CaC2-type BaC$_{2}$ | DFT-r2SCAN | principal EFG component V$_{zz}$ at the Ba site -7.37 ×10²¹ V/m² | asymmetry parameter of the electric field gradient at Ba 0.00 | modulus of the barium nuclear quadrupole coupling e²Qq/h 42.1 MHz | highest NQR transition frequency for Ba 21.0 MHz | principal EFG component V$_{zz}$ at the C site -7.06 ×10²¹ V/m² | asymmetry parameter of the electric field gradient at C 0.00
La5O2NS4 [C2/m] | DFT-r2SCAN | principal EFG component V$_{zz}$ at the N site 0.94 ×10²¹ V/m² | asymmetry parameter of the electric field gradient at N 0.97 | modulus of the nitrogen nuclear quadrupole coupling e²Qq/h 0.463 MHz | highest NQR transition frequency for N 0.460 MHz
Ni$_{3}$Al$_{7}$ [Im-3m] | DFT-r2SCAN | principal EFG component V$_{zz}$ at the Ni site -1.42 ×10²¹ V/m² | asymmetry parameter of the electric field gradient at Ni 0.00 | modulus of the nickel nuclear quadrupole coupling e²Qq/h 5.54 MHz | highest NQR transition frequency for Ni 2.77 MHz
Ce$_{3}$NbO$_{4}$S$_{3}$ [Pbam] | DFT-r2SCAN | principal EFG component V$_{zz}$ at the Nb site 12.4 ×10²¹ V/m² | asymmetry parameter of the electric field gradient at Nb 0.20 | modulus of the niobium nuclear quadrupole coupling e²Qq/h 96.2 MHz | highest NQR transition frequency for Nb 16.0 MHz
ZnCo$_{3}$O$_{7}$ [R-3] | r2SCAN+U | principal EFG component V$_{zz}$ at the Zn site -1.95 ×10²¹ V/m² | asymmetry parameter of the electric field gradient at Zn 0.27 | modulus of the zinc nuclear quadrupole coupling e²Qq/h 5.75 MHz | highest NQR transition frequency for Zn 1.70 MHz | principal EFG component V$_{zz}$ at the Co site -16.4 ×10²¹ V/m² | asymmetry parameter of the electric field gradient at Co 0.20
SrLaPt2In4 [Amm2] | DFT-r2SCAN | principal EFG component V$_{zz}$ at the Sr site 6.49 ×10²¹ V/m² | asymmetry parameter of the electric field gradient at Sr 0.82 | modulus of the strontium nuclear quadrupole coupling e²Qq/h 47.9 MHz | highest NQR transition frequency for Sr 7.52 MHz | principal EFG component V$_{zz}$ at the La site 14.1 ×10²¹ V/m² | asymmetry parameter of the electric field gradient at La 0.52
Y$_{3}$Cu$_{2}$In$_{3}$ [P-62m] | DFT-r2SCAN | principal EFG component V$_{zz}$ at the Y site -3.86 ×10²¹ V/m² | asymmetry parameter of the electric field gradient at Y 0.90 | principal EFG component V$_{zz}$ at the Cu site 1.44 ×10²¹ V/m² | asymmetry parameter of the electric field gradient at Cu 0.00 | modulus of the copper nuclear quadrupole coupling e²Qq/h 7.64 MHz | highest NQR transition frequency for Cu 3.82 MHz
Co2WGa [P4/mmm] | DFT-r2SCAN | principal EFG component V$_{zz}$ at the Co site 0.74 ×10²¹ V/m² | asymmetry parameter of the electric field gradient at Co 0.00 | modulus of the cobalt nuclear quadrupole coupling e²Qq/h 7.53 MHz | highest NQR transition frequency for Co 1.61 MHz | principal EFG component V$_{zz}$ at the W site 12.0 ×10²¹ V/m² | asymmetry parameter of the electric field gradient at W 0.00
Li3TaSeS3 [R3m] | r2SCAN+rVV10 | principal EFG component V$_{zz}$ at the Li site -0.048 ×10²¹ V/m² | asymmetry parameter of the electric field gradient at Li 0.27 | modulus of the lithium nuclear quadrupole coupling e²Qq/h 0.047 MHz | highest NQR transition frequency for Li 0.024 MHz | principal EFG component V$_{zz}$ at the Ta site 2.18 ×10²¹ V/m² | asymmetry parameter of the electric field gradient at Ta 0.00
HfSiP [P4/nmm] | DFT-r2SCAN | principal EFG component V$_{zz}$ at the P site 2.32 ×10²¹ V/m² | asymmetry parameter of the electric field gradient at P 0.00
Ag6BiF12 [P-1] | DFT-r2SCAN | principal EFG component V$_{zz}$ at the Bi site 7.91 ×10²¹ V/m² | asymmetry parameter of the electric field gradient at Bi 0.96 | modulus of the bismuth nuclear quadrupole coupling e²Qq/h 80.7 MHz | highest NQR transition frequency for Bi 12.4 MHz
HfTaNb$_{3}$ [Cmcm] | DFT-r2SCAN | principal EFG component V$_{zz}$ at the Hf site 3.67 ×10²¹ V/m² | asymmetry parameter of the electric field gradient at Hf 0.66 | modulus of the hafnium nuclear quadrupole coupling e²Qq/h 299 MHz | highest NQR transition frequency for Hf 61.1 MHz | principal EFG component V$_{zz}$ at the Ta site -1.39 ×10²¹ V/m² | asymmetry parameter of the electric field gradient at Ta 0.82
La$_{4}$Pd$_{12}$Ga [Im-3m] | DFT-r2SCAN | principal EFG component V$_{zz}$ at the La site -3.27 ×10²¹ V/m² | asymmetry parameter of the electric field gradient at La 0.00 | modulus of the lanthanum nuclear quadrupole coupling e²Qq/h 16.3 MHz | highest NQR transition frequency for La 3.49 MHz | principal EFG component V$_{zz}$ at the Ga site 0.00 ×10²¹ V/m²
La$_{4}$YN$_{5}$ [I4] | DFT-r2SCAN | principal EFG component V$_{zz}$ at the La site -5.29 ×10²¹ V/m² | asymmetry parameter of the electric field gradient at La 0.69 | modulus of the lanthanum nuclear quadrupole coupling e²Qq/h 26.3 MHz | highest NQR transition frequency for La 5.36 MHz | principal EFG component V$_{zz}$ at the Y site 6.20 ×10²¹ V/m² | asymmetry parameter of the electric field gradient at Y 0.00
La$_{2}$RhRuO$_{8}$ [P-1] | DFT-r2SCAN | principal EFG component V$_{zz}$ at the Ru site 13.8 ×10²¹ V/m² | asymmetry parameter of the electric field gradient at Ru 0.79 | modulus of the ruthenium nuclear quadrupole coupling e²Qq/h 153 MHz | highest NQR transition frequency for Ru 42.0 MHz
NaLa$_{2}$SbO$_{6}$ [R-3] | DFT-r2SCAN | principal EFG component V$_{zz}$ at the Na site 0.83 ×10²¹ V/m² | asymmetry parameter of the electric field gradient at Na 0.00 | modulus of the sodium nuclear quadrupole coupling e²Qq/h 2.09 MHz | highest NQR transition frequency for Na 1.05 MHz | principal EFG component V$_{zz}$ at the La site 17.9 ×10²¹ V/m² | asymmetry parameter of the electric field gradient at La 0.00